First-principles data

| compound | symmetry | method | unit cell volume [Å³] | number of atoms in the cell |
|---|---|---|---|---|
| tetragonal LaOs<sub>2</sub>Ga<sub>2</sub>C | P4/mmm | LDA | 93.00 | 6 |